{"formula": "Ba₂BrCClN₂", "sg": "Cm, no. 8", "xc": "r2SCAN+rVV10", "bulk modulus K [GPa]": 39}
{"formula": "AsCoOSm", "sg": "P4/nmm, no. 129", "xc": "DFT-r2SCAN", "bulk modulus K [GPa]": 107}
{"formula": "GaN₆Sc₄Y", "sg": "P3m1, no. 156", "case": "fixed YSc₄InN₆ cell", "xc": "MACE-MPA-0 (machine-learned potential)", "bulk modulus K [GPa]": 150}
{"formula": "AsPSb₄Y₆", "sg": "Cmmm, no. 65", "xc": "DFT-r2SCAN", "bulk modulus K [GPa]": 69}
{"formula": "ZrHg2", "sg": "I4/mmm", "xc": "DFT-r2SCAN", "bulk modulus K [GPa]": 91}
{"formula": "Al₃Co₂Pt", "sg": "P4/mmm, no. 123", "xc": "DFT-r2SCAN", "bulk modulus K [GPa]": 186}
{"formula": "BBaLiS₃", "sg": "P2₁/c, no. 14", "xc": "DFT-r2SCAN", "bulk modulus K [GPa]": 38}
{"formula": "Ag₄Ge₄Sr₃", "sg": "Immm, no. 71", "xc": "DFT-r2SCAN", "bulk modulus K [GPa]": 58}